Simulation summary

## Fm-3m PaN(100) on Fm-3m LaN(100)
r²SCAN+rVV10 results
remark: this method failed a lab check: work of separation
ideal work of separation: 1.68 J/m²

## NbRuFe4 [F-43m]
DFT-PBEsol results
V/N: 12.0 Å³/atom

## junction between AlGaSb (68.75% Al) and In0.125Ga0.875As0.4375Sb0.5625 grown on InAs(001)
HSE06 with spin–orbit coupling results
conduction band offset ΔEc (positive if lower in Al0.6875Ga0.3125Sb): -0.862 eV
valence band offset ΔEv (positive if lower in In0.125Ga0.875As0.4375Sb0.5625): -0.139 eV
calculated band gap Eg of Al0.6875Ga0.3125Sb: 1.298 eV
calculated band gap Eg of In0.125Ga0.875As0.4375Sb0.5625: 0.297 eV

## tetragonal GeSi3 [P-4m2, #115]
DFT-r2SCAN results
dimensionless Fröhlich coupling strength for electrons: 0.000
electron polaron binding energy: 0.013 meV
polaron-renormalized electron effective mass: 0.31 mₑ
hole Fröhlich coupling constant: 0.000
E_bind of the hole polaron: 0.012 meV
hole polaron effective mass: 0.26 mₑ

## tetragonal BaAu2S2 [I4_1/amd, #141]
r²SCAN+rVV10 results
F_vib including zero-point energy at 50 K: 26 meV/atom
F_vib including zero-point energy at 100 K: 17 meV/atom
F_vib including zero-point energy at 200 K: -12 meV/atom
F_vib including zero-point energy at 298 K: -52 meV/atom
F_vib including zero-point energy at 600 K: -217 meV/atom
F_vib including zero-point energy at 1000 K: -495 meV/atom

## tetragonal PtCrO4 [I4_1md, #109]
DFT-r2SCAN results
volume scaling exponent of the magnetic moment: 1.03
bulk modulus of elasticity: 252 GPa

## orthorhombic Sc3MgC4 [Immm, #71]
DFT-r2SCAN results
bulk elastic modulus: 146 GPa

## tetragonal Pd2CuSn [P4/mmm, #123], at 4 GPa
DFT (LDA) results
mean density of states in a window of roughly ±0.2 eV centred on EF: 0.393 states/eV per atom
avg. Fermi velocity vF: 6.898 10⁵ m/s

## orthorhombic Y2Co5Ni5 [Pmmm, #47]
DFT-r2SCAN results
average Bader volume per Y atom: 14.1 Å^3
average Bader volume per Co atom: 13.6 Å^3
average Bader volume per Ni atom: 13.5 Å^3

## orthorhombic V12AlGe3 [Pmmm, #47]
DFT-r2SCAN results
V 3d orbital occupancy per atom: 4.0
occupied V 3d band centre relative to EF: -1.50 eV
Al 3p orbital occupancy per atom: 2.6
occupied Al 3p band centre relative to EF: -2.60 eV
Ge 4s orbital occupancy per atom: 1.3
occupied Ge 4s band centre relative to EF: -9.63 eV

## tetragonal B4P2AsSb [P-4m2, #115]
HISS results
lowest zone-centre optic mode frequency (negative when imaginary): 139.2 cm⁻¹

## tetragonal Rb2BaSnTe4 [I-42m, #121]
r²SCAN+rVV10 results
V/N: 39.1 Å³/atom